First-principles data

AM05 run on MgLa2O4 (space group I4/mmm) finished: volume of the conventional unit cell = 188.0 Å³, number of formula units Z = 2